Simulation summary

[r²SCAN] Zr6Pd16Al7 in Fm-3m: unit cell volume (116 atoms) = 1870 Å³, volume per atom = 16.12 Å³
[SevenNet-0 (machine-learned potential)] BaPb2Ti3O9 in Cmmm: conventional cell volume = 381.6 Å³, number of formula units Z = 2, volume per atom = 12.72 Å³
[r2SCAN+D3(BJ)-ATM+SOC] SrCaHgSn in I-4m2: conventional cell volume (Z = 2) = 236.1 Å³, volume per atom = 29.51 Å³
[PET-OMat-S+D3(BJ) (machine-learned potential)] CsRbPb2Cl6 in Pmn21: unit cell volume = 641.9 Å³, number of formula units Z = 2, volume per atom = 32.10 Å³
[r²SCAN] RuPt2AgCu4 in R-3m: cell volume (hexagonal axes, Z = 3) = 324.0 Å³
[r2SCAN+rVV10] alpha-Ga4GeO8: cell volume (Z = 2) = 279.8 Å³, volume per atom = 10.76 Å³
[GGA-PBEsol] Zn2Cd2Se3Te in Pm: unit cell volume = 212.3 Å³, number of formula units Z = 1, volume per atom = 26.54 Å³
[MEAM (force field)] CoNi2 in I41/amd: volume of the conventional unit cell = 264.0 Å³, number of formula units Z = 8, volume per atom = 11.00 Å³
[MACE-MPA-0 (machine-learned potential)] MgAgPdAl2 in P-1: unit cell volume (10 atoms) = 171.2 Å³
[r2SCAN+rVV10] Ruddlesden–Popper Sr3Ti2O7 in I4/mmm: unit cell volume (24 atoms) = 307.2 Å³, volume per atom = 12.80 Å³
[PET-OMAD-S (machine-learned potential)] Al3Sb2P in I-4m2: unit cell volume (Z = 2) = 310.8 Å³
[GGA-PBEsol] Ga4SnSe7 in Pc: volume of the conventional unit cell (24 atoms) = 629.5 Å³
[r²SCAN] MgYScCo2 in I-4m2: cell volume V (10 atoms) = 184.1 Å³
[GGA-PBEsol] CaPd2SiAs in Fmm2: conventional cell volume (20 atoms) = 351.8 Å³, volume per atom = 17.59 Å³
[r²SCAN] SrZnS2 in Pnma: volume of the conventional unit cell = 364.0 Å³, number of atoms in the cell = 16
[GGA-PBE] In2GaAlO6 in P-6m2: volume of the unit cell = 116.1 Å³, number of formula units Z = 1
[DFT-LDA] CsO4I in F-43m: cell volume (24 atoms) = 521.1 Å³, volume per atom = 21.71 Å³
[r²SCAN] Ca3Mg in P4/mmm: volume of the conventional unit cell = 149.5 Å³, number of atoms in the cell = 4, volume per atom = 37.38 Å³
[PET-OMAD-S (machine-learned potential)] V5Zn in Cmmm: unit cell volume = 155.7 Å³, number of formula units Z = 2
[GGA-PBE] In2GaNAs2 in P3m1: unit cell volume = 136.8 Å³, number of formula units Z = 1
[r²SCAN] LaSeF in P63/mmc: unit cell volume = 127.4 Å³, number of atoms in the cell = 6, volume per atom = 21.23 Å³
[r²SCAN] Sc2Nb2AlC2Cl in R-3m: volume of the unit cell (hexagonal axes, Z = 6) = 768.0 Å³, volume per atom = 16.00 Å³
[PET-OMAD-S (machine-learned potential)] Ti3B4 in Immm: cell volume V = 133.2 Å³, number of formula units Z = 2
[r²SCAN] W4Nb3Mo in Cm: unit cell volume (16 atoms) = 264.2 Å³, volume per atom = 16.51 Å³
[GGA-PBEsol] Mg6CdZnO8 in P4/mmm: conventional cell volume = 160.5 Å³, number of atoms in the cell = 16
[r2SCAN+U] Li5Ni4AlO10 in P1: unit cell volume (Z = 1) = 166.0 Å³, volume per atom = 8.300 Å³
[r2SCAN+U] Co3Sb2O6 in I-43m: unit cell volume = 750.6 Å³, number of atoms in the cell = 44
[GGA-PBEsol] Ce4AsS3 in I4/mmm: unit cell volume (Z = 2) = 365.9 Å³
[GGA-PBEsol] Ca2RuNi2 in Immm: conventional cell volume (Z = 2) = 180.7 Å³, volume per atom = 18.07 Å³
[EAM (force field)] Ta5W2 in R-3m: volume of the unit cell (hexagonal axes, Z = 3) = 363.5 Å³
[r2SCAN+rVV10] ScRhTe in F-43m: unit cell volume = 244.7 Å³, number of atoms in the cell = 12
[GGA-PBEsol] KInO2 in R-3m: volume of the conventional unit cell (hexagonal axes, Z = 3) = 173.4 Å³, volume per atom = 14.45 Å³